Computed values

Task: estimate the r2SCAN result for trigonal LaGaGe (P3m1, No. 156).
Answer: imaginary dielectric function ε_2 (interband only) at 3 eV 16 and imaginary dielectric function ε_2 (interband only) at 5 eV 10

Task: estimate the r2SCAN result for tetragonal Sc2RuPt3Si4 (P-4m2, No. 115).
Answer: imaginary dielectric function ε_2 (interband only) at 0.5 eV 38, imaginary dielectric function ε_2 (interband only) at 0.75 eV 38, imaginary dielectric function ε_2 (interband only) at 1 eV 25, imaginary dielectric function ε_2 (interband only) at 1.25 eV 17, imaginary dielectric function ε_2 (interband only) at 1.5 eV 21 and imaginary dielectric function ε_2 (interband only) at 2 eV 19